{"formula": "TiW₄B₆", "sg": "Cmmm", "xc": "r2SCAN meta-GGA", "permittivity at 633 nm (ε1)": -8.8, "permittivity at 633 nm (ε2)": 22}
{"formula": "FeSi-type PdAl", "case": "+2% biaxial strain parallel to (001)", "xc": "HSE06 hybrid DFT", "calculated band gap [eV]": 0.00}
{"formula": "Co₄AgAl₅", "sg": "P4/mmm", "xc": "DFT (PBEsol)", "bulk modulus [GPa]": 162}
{"formula": "C₂H₈I₂N₄S₂", "sg": "C2/c", "xc": "r2SCAN + spin-orbit coupling", "r2SCAN gap with the coupling [eV]": 2.39}
{"formula": "TiB₂(10-11) [P6/mmm]/Sc₂C(0001) [P-3m1] interface", "xc": "r2SCAN+rVV10", "work of separation [J/m²]": 3.63, "shortest distance across [Å]": 2.44, "contact potential [eV]": 0.38}
{"formula": "Rb₃K₃SnI₈", "sg": "R-3m", "xc": "r2SCAN+rVV10", "quadrupole coupling size (K) [MHz]": 0.784, "highest NQR line (K) [MHz]": 0.409, "field gradient Vzz (Sn) [×10²¹ V/m²]": 0.20, "field gradient's asymmetry (Sn)": 0.00}
{"formula": "Ca₂N₂S", "sg": "C2/c", "xc": "r2SCAN meta-GGA", "calculated least direct gap [eV]": 0.90}
{"formula": "LaP(100) [Fm-3m] with a Ba₃In₂O₆(001) [I4/mmm] overlayer", "xc": "r2SCAN+rVV10 with HSE06 band edges", "valence offset (film less substrate) [eV]": -2.05, "conduction offset (film less substrate) [eV]": -0.01}
{"formula": "BaP10", "sg": "Cmc21", "xc": "r2SCAN with HSE06 band edges", "n type limit below conduction band [eV]": -0.08}
{"formula": "Y₂Ge₂SCl", "sg": "P4/nmm", "xc": "r2SCAN+rVV10", "bulk modulus [GPa]": 80}
{"formula": "K₃NbO(AsO₄)₂", "sg": "Pnma", "xc": "r2SCAN meta-GGA", "distance to the next valence band [eV]": 0.00}
{"formula": "double perovskite Sr₂NiMoO₆", "sg": "I4/m", "case": "evaluated at temperature T = 600 K", "xc": "r2SCAN+U", "lattice thermal conductivity (a) [W/(m K)]": 1.5, "lattice thermal conductivity (b) [W/(m K)]": 1.5, "lattice thermal conductivity (c) [W/(m K)]": 1.8}
{"formula": "ordered Sr₀.₅Ca₀.₅HfO₃", "sg": "Imm2", "case": "conduction-band electrons", "xc": "HSE06 + spin-orbit coupling", "Seebeck coefficient at 900 K (doping 1e+18 per cm³) [μV/K]": -605, "Seebeck coefficient at 900 K (doping 1e+19 per cm³) [μV/K]": -408, "Seebeck coefficient at 900 K (doping 1e+20 per cm³) [μV/K]": -220, "Seebeck coefficient at 900 K (doping 1e+21 per cm³) [μV/K]": -97}
{"formula": "Y₃Al₂Si₄", "sg": "C2/m", "xc": "r2SCAN meta-GGA", "field gradient Vzz (Al) [×10²¹ V/m²]": 0.22, "field gradient's asymmetry (Al)": 0.96, "quadrupole coupling size (Al) [MHz]": 0.766, "highest NQR line (Al) [MHz]": 0.204}
{"formula": "CuBr(110) [F-43m]/AlInP₂(112) [P-4m2] [zincblende (110)] interface, coincidence cell 2", "xc": "r2SCAN+rVV10", "work of separation [J/m²]": 1.15, "shortest distance across [Å]": 2.17, "interface dipole [eV]": -0.16}
{"formula": "Li₂CaThTe₄", "sg": "P2/m", "xc": "r2SCAN+rVV10", "energy above hull [meV/atom]": 20, "cohesive energy [eV/atom]": 4.17, "density [g/cm³]": 5.53, "formation energy with spin-orbit coupling [eV/atom]": -1.433}
{"formula": "KNaIrF6", "sg": "P312", "xc": "r2SCAN meta-GGA", "electron density of states mass [m_e]": 8.1, "effective density of conduction states at 300 K [per cm³]": 5.8e+20, "distance to the next conduction band of its spin [eV]": 2.93, "distance to the conduction bottom of the other spin [eV]": 2.75, "hole mass [m_e]": 38, "hole density of states mass [m_e]": 17}
{"formula": "orthorhombic perovskite GdGaO₃", "xc": "r2SCAN meta-GGA", "bulk modulus [GPa]": 196}
{"formula": "Ca₂AuP", "sg": "Fm-3m", "xc": "r2SCAN meta-GGA", "energy above hull [meV/atom]": 89, "cohesive energy [eV/atom]": 3.78, "density [g/cm³]": 5.66, "formation energy with spin-orbit coupling [eV/atom]": -1.020}
{"formula": "Y₂Au₂Pb", "sg": "P4₂/mnm", "xc": "r2SCAN meta-GGA", "colour CIELAB (L*)": 84, "colour CIELAB (a*)": -1, "colour CIELAB (b*)": 6, "colour CIELAB (C*)": 6}
{"formula": "Nb₂RuTe₄", "sg": "C2/m", "xc": "r2SCAN meta-GGA", "volume [Å³/atom]": 23.1}
{"formula": "YScB₄", "sg": "P6/mmm", "xc": "r2SCAN meta-GGA", "states at the Fermi level [per eV per atom]": 0.29}
{"formula": "NaGaTeO5", "sg": "C2/c", "xc": "r2SCAN shifted to the HSE06 gap", "onset of direct absorption at 1 per μm [eV]": 4.35, "calculated onset above band gap [eV]": 0.65, "onset of direct absorption at 10 per μm [eV]": 4.93, "direct absorption at 589 nm [per μm]": 0.00, "efficiency of an ideal solar cell 0.5 μm thick by direct absorption [%]": 0.0}
{"formula": "BaNbVO₆", "sg": "P3", "xc": "r2SCAN meta-GGA", "remark": "signs depend on the cell's orientation", "ions' part of the Pockels coefficient (r51) [pm/V]": 3.89, "ions' part of the Pockels coefficient (r11) [pm/V]": -2.19, "ions' part of the Pockels coefficient (r22) [pm/V]": 1.55, "ions' part of the Pockels coefficient (r13) [pm/V]": 1.03, "ions' part of the Pockels coefficient (r41) [pm/V]": 0.32, "ions' part of the Pockels coefficient (r33) [pm/V]": 1.28}
{"formula": "KSr₂NClF", "sg": "P3m1", "xc": "HSEsol", "volume [Å³/atom]": 21.1}
{"formula": "CsAcGeS4", "sg": "P21/m", "xc": "r2SCAN+rVV10", "band centre from the valence band top (filled shells, Ge 4s) [eV]": -9.61, "electrons per atom (filled shells, Ge 4p)": 2.2, "electrons per atom (filled shells, S 3p)": 4.7, "band centre from the valence band top (filled shells, S 3p) [eV]": -1.66}
{"formula": "ScPd₃", "sg": "P6₃/mmc", "xc": "r2SCAN meta-GGA", "mean interband ε2 from 800 to 2500 nm": 25}
{"formula": "TiTaMo₂O₆", "sg": "R3", "case": "using the TiVMo₂O₆ cell parameters", "xc": "CHGNet 0.3.0 (machine-learned potential)", "remark": "doubtful: it relaxed to a cell whose proportions differ from the given one's by over 8%", "lowest optical phonon at the zone centre (negative if imaginary) [cm⁻¹]": -40.51}
{"formula": "BaMgTe₂O₇", "sg": "Ama2", "xc": "r2SCAN meta-GGA", "elastic constant (C11) [GPa]": 234, "elastic constant (C12) [GPa]": 53.2, "elastic constant (C13) [GPa]": 54.0, "elastic constant (C22) [GPa]": 95.3, "elastic constant (C23) [GPa]": 29.7, "elastic constant (C33) [GPa]": 242}
{"formula": "LaIrH₆", "sg": "R-3m", "case": "-1.2% biaxial strain parallel to (11-20)", "xc": "r2SCAN+D3(BJ)", "remark": "without LO-TO splitting", "highest zone-center phonon frequency [cm-1]": 2173}
{"formula": "Fe₈As", "sg": "I4/mmm", "xc": "r2SCAN meta-GGA", "colour CIELAB (L*)": 80, "colour CIELAB (a*)": 1, "colour CIELAB (b*)": 4, "colour CIELAB (C*)": 4}
{"formula": "AgCuAlIn3", "sg": "I212121", "xc": "PET-OMat-S (machine-learned potential)", "volume [Å³/atom]": 21.8}